First-principles data

[DFT-LDA] LaAg₂Au₂In in Imm2 (remark: doubtful: it includes the strain energy of another functional's geometry): energy of mixing from LaAg4In and LaAu4In in the F-43m structure = -27.71 meV/atom